Computed values

Formula & Space group & System & Theory & Remark & Result \\
\hline
tetragonal Mg$_{3}$Zn$_{2}$Ga & P4/mmm & - & DFT (r2SCAN) & - & single-crystal elastic constant C11 72.7 GPa; single-crystal elastic constant C12 44.7 GPa; single-crystal elastic constant C13 51.1 GPa; single-crystal elastic constant C33 65.7 GPa; single-crystal elastic constant C44 34.6 GPa; single-crystal elastic constant C66 41.2 GPa \\
tetragonal WOBr$_{4}$ & I4 & nitrogen replacing oxygen (N$_\text{O}$) & DD-RSH-CAM & further charges may be stable & (0/-) level relative to the valence band maximum 1.11 eV; (0/-) level's depth below the conduction band minimum 1.17 eV \\
orthorhombic K$_{2}$AgNbS$_{4}$ & Fddd & - & r2SCAN+rVV10 & - & hole effective mass along [100] 0.88 m_0; hole effective mass along [010] 2.0 m_0; hole effective mass along [001] 3.3 m_0 \\
MgAu2F8 & P21/c & (001) surface, ending in F over F and Au & DFT (r2SCAN) & - & surface energy σ 0.4 J m⁻² \\
Ba8RhN2 & C2/m & - & r2SCAN+rVV10 & - & relative change in magnetic moment per unit volumetric strain, (dM/M)/(dV/V) -0.51; bulk modulus 7.7 GPa \\
rhombohedral Mg$_{2}$CoCr$_{3}$S$_{8}$ & R$\bar{3}$m & at 300 K & DFT (r2SCAN) & - & κ$_{ph}$ 20 W/(m·K); isotope-pure lattice thermal conductivity (LTC) 21 W/(m·K); phonon thermal conductivity κ$_{ph}$ in grains of size 100 nm 8.9 W/(m·K); phonon thermal diffusivity 10 mm²/s; ρc_v 1.97 MJ/(m³ K); specific-heat-weighted anharmonic phonon linewidth in percent of frequency 0.44 \\
monoclinic YCrO$_{3}$ & C2/c & - & r2SCAN+U & - & 4d-projected electron count per Y site in the occupied bands 1.2; normalized first moment of the occupied Y 4d projected density of states about the VBM -3.86 eV; 3d-projected electron count per Cr site in the occupied bands 4.1; normalized first moment of the occupied Cr 3d projected density of states about the VBM -2.35 eV; 2p-projected electron count per O site in the occupied bands 5.0; normalized first moment of the occupied O 2p projected density of states about the VBM -3.43 eV \\
tetragonal Ti$_{4}$FeIr & P4/mmm & - & DFT (r2SCAN) & - & DOS(E$_{F}$) (with SOC) 0.71 per eV per atom; E$_{coh}$ with spin-orbit coupling 5.35 eV/atom \\
LaPd2Ag3 & P6/mmm & - & DFT (r2SCAN) & - & imaginary dielectric function ε$_{2}$ (interband only) at 3 eV 12; imaginary dielectric function ε$_{2}$ (interband only) at 5 eV 5.7 \\
orthorhombic LaGaO3 & Pnma & Ga 2p3/2 core level & hybrid DFT (HSE06) & - & binding energy relative to the valence band maximum 1111.59 eV \\
monoclinic ordered Ni$_{2}$Ga$_{0.5}$Al$_{0.5}$ & C2/m & - & DFT (r2SCAN) & - & PDOS(E$_{F}$) of nickel 3d orbitals per eV per atom of Ni 0.62; PDOS(E$_{F}$) of gallium 4s orbitals per eV per atom of Ga 0.048; PDOS(E$_{F}$) of gallium 4p orbitals per eV per atom of Ga 0.22; PDOS(E$_{F}$) of aluminum 3p orbitals per eV per atom of Al 0.21 \\
triclinic C$_{38}$H$_{38}$O$_{2}$ & P$\bar{1}$ & - & r2SCAN+rVV10 shifted to the HSE06 gap & - & refractive index at 589 nm for light polarized at 44° to b 1.75; refractive index (589 nm, 40° from c) 1.98; refractive index at 589 nm for light polarized at 46° to b 2.39 \\